We ran r2SCAN + SOC on n-type carriers in B6Ba2O12Zn (P-1, #2) and found that its maximum power factor per unit relaxation time (PF/τ) at room temperature is 3.2 ×10¹⁰ W/(m K² s), its maximum power factor per unit relaxation time (PF/τ) at 600 K is 8.0 ×10¹⁰ W/(m K² s) and its maximum power factor per unit relaxation time (PF/τ) at 900 K is 12 ×10¹⁰ W/(m K² s).
We ran r2SCAN with HSE06 band edges on HfMo deposited on Al2O3 (remark: a learned potential made the glass; doubtful) and found that its φBp is 4.597 eV.
When GaPSZn (R3m, #160) is calculated with G₀W₀@r2SCAN (with r2SCAN's spin-orbit coupling added), the computed Eg^dir (G0W0+SOC) is 3.13 eV and the computed G0W0+SOC direct–fundamental gap difference is 0.15 eV.
When CoGeLa2O6 (P2_1/c, #14) is calculated with r2SCAN+U, the max. phonon frequency is 693 cm⁻¹, the DOS-weighted average phonon frequency ωav is 317 cm⁻¹, the ΘD from the first moment of the phonon DOS is 609 K, the widest phononic band gap is 18 cm⁻¹, the vibrational zero-point energy is 59.0 meV/atom and the constant-volume specific heat capacity at 298 K is 0.397 J/(g K).